Task: estimate the DFT (PBEsol) result for Ag3CuTe8Y4 (P-4).
Answer: unit cell volume (Z = 1) 553.8 Å³

Task: estimate the r2SCAN meta-GGA result for Ge7Hf24O64Zr (P-42m).
Answer: unit cell volume (Z = 1) 1043 Å³ and volume per atom 10.86 Å³

Q: What does vdW-DF-cx give for magnesium iodide (P63/mmc)?
A: The conventional cell volume (Z = 2) is 249.7 Å³.

Task: estimate the r2SCAN meta-GGA result for AuCo4In3 (P-6m2).
Answer: volume of the unit cell 137.6 Å³, number of formula units Z 1 and volume per atom 17.19 Å³